Computed values

Crystal	Symmetry	Functional	Unit-cell volume (Z = 8) [Å³]
γ-iron(II) orthosilicate	Fd-3m	HSE	557.8